Computed values

formula; symmetry; method; ratio of the frequencies just above and just below the lowest phonon gap in r2SCAN (1 for a gapless spectrum); phonon zero-point energy computed with the r2SCAN functional [meV/atom]; r2SCAN vibrational entropy at 298 K [J/(mol K)]
BaSnS3; Pnma; r2SCAN+rVV10, harmonic; 1.11; 33.4; 164.5